First-principles data

AuAg$_{2}$PSe$_{4}$ (space group I-4, No. 82) by r2SCAN+rVV10 shifted to the HSE06 gap => calculated absorption onset relative to the band gap 0.02 eV, energy at which direct absorption first reaches 10 per micrometre 1.85 eV, absorption coefficient at 589 nm from direct transitions 25 per μm, limiting efficiency of a 0.5-micrometre-thick solar cell based on the direct absorption spectrum 26.1 %
Cs2HfSe3 (space group Cmcm) by r2SCAN+rVV10 shifted to the HSE06 gap => calculated absorption onset relative to the band gap 0.00 eV, energy at which direct absorption first reaches 10 per micrometre 2.50 eV, absorption coefficient at 589 nm from direct transitions 0.00 per μm, limiting efficiency of a 0.5-micrometre-thick solar cell based on the direct absorption spectrum 14.7 %
Na2CeCu2Se4 (space group C2/m) by r2SCAN shifted to the HSE06 gap => calculated absorption onset relative to the band gap 0.15 eV, energy at which direct absorption first reaches 10 per micrometre 1.83 eV, absorption coefficient at 589 nm from direct transitions 15 per μm, limiting efficiency of a 0.5-micrometre-thick solar cell based on the direct absorption spectrum 25.4 %
Cs$_{8}$Sb$_{2}$Se (space group Immm, No. 71) by r2SCAN+rVV10 shifted to the HSE06 gap => calculated absorption onset relative to the band gap 0.48 eV, energy at which direct absorption first reaches 10 per micrometre 2.08 eV, absorption coefficient at 589 nm from direct transitions 12 per μm, limiting efficiency of a 0.5-micrometre-thick solar cell based on the direct absorption spectrum 20.8 %
NaCeTeSe (space group R3m) by r2SCAN+rVV10 shifted to the HSE06 gap => calculated absorption onset relative to the band gap 0.16 eV, energy at which direct absorption first reaches 10 per micrometre 3.83 eV, absorption coefficient at 589 nm from direct transitions 0.00 per μm, limiting efficiency of a 0.5-micrometre-thick solar cell based on the direct absorption spectrum 8.5 %
FeCu$_{2}$Cl$_{6}$ (space group P-1, No. 2) by r2SCAN+U+rVV10 shifted to the HSE06 gap => calculated absorption onset relative to the band gap 0.00 eV, energy at which direct absorption first reaches 10 per micrometre 1.33 eV, absorption coefficient at 589 nm from direct transitions 2.0 per μm, limiting efficiency of a 0.5-micrometre-thick solar cell based on the direct absorption spectrum 32.2 %
CuAl2AsSe2 (space group I-4m2) by r2SCAN shifted to the HSE06 gap => calculated absorption onset relative to the band gap 0.12 eV, energy at which direct absorption first reaches 10 per micrometre 3.38 eV, absorption coefficient at 589 nm from direct transitions 1.3 per μm, limiting efficiency of a 0.5-micrometre-thick solar cell based on the direct absorption spectrum 19.9 %
IrCoSr$_{2}$O$_{6}$ (space group P-1, No. 2) by r2SCAN+U shifted to the HSE06 gap => calculated absorption onset relative to the band gap 0.16 eV, energy at which direct absorption first reaches 10 per micrometre 1.59 eV, absorption coefficient at 589 nm from direct transitions 34 per μm, limiting efficiency of a 0.5-micrometre-thick solar cell based on the direct absorption spectrum 28.3 %
AgHoS$_{2}$ (space group P4$_{3}$2$_{1}$2, No. 96) by r2SCAN shifted to the HSE06 gap (remark: 4f levels left out) => calculated absorption onset relative to the band gap 0.31 eV, energy at which direct absorption first reaches 10 per micrometre 3.49 eV, absorption coefficient at 589 nm from direct transitions 0.00 per μm, limiting efficiency of a 0.5-micrometre-thick solar cell based on the direct absorption spectrum 5.4 %
RbGdFeO3 (space group P21/m) by r2SCAN+U shifted to the HSE06 gap => calculated absorption onset relative to the band gap 0.16 eV, energy at which direct absorption first reaches 10 per micrometre 4.11 eV, absorption coefficient at 589 nm from direct transitions 0.00 per μm, limiting efficiency of a 0.5-micrometre-thick solar cell based on the direct absorption spectrum 8.4 %
Cu9In11Se20 (space group I-4) by r2SCAN+rVV10 shifted to the HSE06 gap => calculated absorption onset relative to the band gap 0.35 eV, energy at which direct absorption first reaches 10 per micrometre 0.71 eV, absorption coefficient at 589 nm from direct transitions 21 per μm, limiting efficiency of a 0.5-micrometre-thick solar cell based on the direct absorption spectrum 6.2 %
Zr$_{2}$ON$_{2}$ (space group Pnma, No. 62) by r2SCAN shifted to the HSE06 gap => calculated absorption onset relative to the band gap 0.55 eV, energy at which direct absorption first reaches 10 per micrometre 2.03 eV, absorption coefficient at 589 nm from direct transitions 19 per μm, limiting efficiency of a 0.5-micrometre-thick solar cell based on the direct absorption spectrum 16.1 %
Ca$_{3}$Sb$_{2}$ (space group Pnma, No. 62) by r2SCAN+rVV10 shifted to the HSE06 gap => calculated absorption onset relative to the band gap 0.50 eV, energy at which direct absorption first reaches 10 per micrometre 1.96 eV, absorption coefficient at 589 nm from direct transitions 19 per μm, limiting efficiency of a 0.5-micrometre-thick solar cell based on the direct absorption spectrum 19.1 %
MoS2 (space group P-6m2) by r2SCAN+rVV10 shifted to the HSE06 gap => calculated absorption onset relative to the band gap 0.38 eV, energy at which direct absorption first reaches 10 per micrometre 2.19 eV, absorption coefficient at 589 nm from direct transitions 0.00 per μm, limiting efficiency of a 0.5-micrometre-thick solar cell based on the direct absorption spectrum 15.5 %
MoLiF$_{6}$ (space group C2/m, No. 12) by r2SCAN+U shifted to the HSE06 gap => calculated absorption onset relative to the band gap 0.07 eV, energy at which direct absorption first reaches 10 per micrometre 5.46 eV, absorption coefficient at 589 nm from direct transitions 0.00 per μm, limiting efficiency of a 0.5-micrometre-thick solar cell based on the direct absorption spectrum 4.4 %
TiMgI$_{4}$ (space group P2/m, No. 10) by r2SCAN+U+rVV10 shifted to the HSE06 gap => calculated absorption onset relative to the band gap 0.23 eV, energy at which direct absorption first reaches 10 per micrometre 4.59 eV, absorption coefficient at 589 nm from direct transitions 0.00 per μm, limiting efficiency of a 0.5-micrometre-thick solar cell based on the direct absorption spectrum 3.3 %
V$_{4}$MgO$_{8}$ (space group Cm, No. 8) by r2SCAN+U shifted to the HSE06 gap => calculated absorption onset relative to the band gap 0.48 eV, energy at which direct absorption first reaches 10 per micrometre 1.90 eV, absorption coefficient at 589 nm from direct transitions 19 per μm, limiting efficiency of a 0.5-micrometre-thick solar cell based on the direct absorption spectrum 19.0 %
Bi$_{2}$PrO$_{4}$Cl (space group P4/mmm, No. 123) by r2SCAN shifted to the HSE06 gap (remark: 4f levels left out) => calculated absorption onset relative to the band gap 0.63 eV, energy at which direct absorption first reaches 10 per micrometre 4.20 eV, absorption coefficient at 589 nm from direct transitions 0.00 per μm, limiting efficiency of a 0.5-micrometre-thick solar cell based on the direct absorption spectrum 5.1 %
RhBiCa$_{2}$O$_{6}$ (space group P2$_{1}$/c, No. 14) by r2SCAN shifted to the HSE06 gap => calculated absorption onset relative to the band gap 0.09 eV, energy at which direct absorption first reaches 10 per micrometre 1.97 eV, absorption coefficient at 589 nm from direct transitions 28 per μm, limiting efficiency of a 0.5-micrometre-thick solar cell based on the direct absorption spectrum 28.0 %
CdCaO$_{2}$ (space group P4/mmm, No. 123) by r2SCAN shifted to the HSE06 gap => calculated absorption onset relative to the band gap 1.05 eV, energy at which direct absorption first reaches 10 per micrometre 3.95 eV, absorption coefficient at 589 nm from direct transitions 0.00 per μm, limiting efficiency of a 0.5-micrometre-thick solar cell based on the direct absorption spectrum 3.8 %
LaAsS3 (space group Pna21) by r2SCAN shifted to the HSE06 gap => calculated absorption onset relative to the band gap 0.10 eV, energy at which direct absorption first reaches 10 per micrometre 2.55 eV, absorption coefficient at 589 nm from direct transitions 2.9 per μm, limiting efficiency of a 0.5-micrometre-thick solar cell based on the direct absorption spectrum 23.2 %
Pb$_{2}$O$_{3}$ (space group R-3c, No. 167) by r2SCAN shifted to the HSE06 gap => calculated absorption onset relative to the band gap 0.64 eV, energy at which direct absorption first reaches 10 per micrometre 2.07 eV, absorption coefficient at 589 nm from direct transitions 14 per μm, limiting efficiency of a 0.5-micrometre-thick solar cell based on the direct absorption spectrum 14.1 %
C13H8BrClFNO (space group P-1, #2) by r2SCAN+rVV10 shifted to the HSE06 gap => calculated absorption onset relative to the band gap 0.05 eV, energy at which direct absorption first reaches 10 per micrometre 3.04 eV, absorption coefficient at 589 nm from direct transitions 0.00 per μm, limiting efficiency of a 0.5-micrometre-thick solar cell based on the direct absorption spectrum 3.9 %
ReNa$_{2}$O$_{3}$ (space group P6$_{3}$/mcm, No. 193) by r2SCAN shifted to the HSE06 gap => calculated absorption onset relative to the band gap 0.41 eV, energy at which direct absorption first reaches 10 per micrometre 3.40 eV, absorption coefficient at 589 nm from direct transitions 0.00 per μm, limiting efficiency of a 0.5-micrometre-thick solar cell based on the direct absorption spectrum 1.9 %
VO2 (space group P-1) by r2SCAN+U shifted to the HSE06 gap => calculated absorption onset relative to the band gap 0.08 eV, energy at which direct absorption first reaches 10 per micrometre 2.74 eV, absorption coefficient at 589 nm from direct transitions 0.00 per μm, limiting efficiency of a 0.5-micrometre-thick solar cell based on the direct absorption spectrum 12.3 %
TlBa2YO5 (space group Cmc21) by r2SCAN shifted to the HSE06 gap => calculated absorption onset relative to the band gap 0.20 eV, energy at which direct absorption first reaches 10 per micrometre 3.43 eV, absorption coefficient at 589 nm from direct transitions 0.00 per μm, limiting efficiency of a 0.5-micrometre-thick solar cell based on the direct absorption spectrum 9.0 %
WPaO$_{4}$ (space group I-4m2, No. 119) by r2SCAN+U shifted to the HSE06 gap => calculated absorption onset relative to the band gap 0.21 eV, energy at which direct absorption first reaches 10 per micrometre 2.38 eV, absorption coefficient at 589 nm from direct transitions 5.1 per μm, limiting efficiency of a 0.5-micrometre-thick solar cell based on the direct absorption spectrum 21.0 %
YHSe (space group P-6m2, No. 187) by r2SCAN shifted to the HSE06 gap => calculated absorption onset relative to the band gap 0.44 eV, energy at which direct absorption first reaches 10 per micrometre 3.72 eV, absorption coefficient at 589 nm from direct transitions 0.00 per μm, limiting efficiency of a 0.5-micrometre-thick solar cell based on the direct absorption spectrum 6.3 %
Ag$_{2}$NaRbBr$_{4}$ (space group I222, No. 23) by r2SCAN+rVV10 shifted to the HSE06 gap => calculated absorption onset relative to the band gap 1.06 eV, energy at which direct absorption first reaches 10 per micrometre 4.33 eV, absorption coefficient at 589 nm from direct transitions 0.00 per μm, limiting efficiency of a 0.5-micrometre-thick solar cell based on the direct absorption spectrum 0.6 %
Cr$_{4}$OF$_{11}$ (space group P-1, No. 2) by r2SCAN+U shifted to the HSE06 gap => calculated absorption onset relative to the band gap 0.09 eV, energy at which direct absorption first reaches 10 per micrometre 3.10 eV, absorption coefficient at 589 nm from direct transitions 0.00 per μm, limiting efficiency of a 0.5-micrometre-thick solar cell based on the direct absorption spectrum 6.2 %
AgCe2LiO2Te2 (space group P-4m2, #115) by r2SCAN shifted to the HSE06 gap => calculated absorption onset relative to the band gap 0.14 eV, energy at which direct absorption first reaches 10 per micrometre 4.38 eV, absorption coefficient at 589 nm from direct transitions 0.00 per μm, limiting efficiency of a 0.5-micrometre-thick solar cell based on the direct absorption spectrum 8.5 %